Simulation summary

1. La2Co3I in P-3m1, double counting: fixed, kelvin: 600: PBEsol+DMFT at 600 K with a fixed double counting proportion of states on the magnetic ions at the poorer edge of the DMFT band gap, defined as 0 if the gap is absent or set by a broad band 0.0 %